According to HSE06 with spin-orbit coupling where it matters, at 300 K, the calcium cadmium phosphide CaCd<sub>2</sub>P<sub>2</sub> (P-3m1) has a hole density-of-states effective mass (HSE06) of 0.68 mₑ.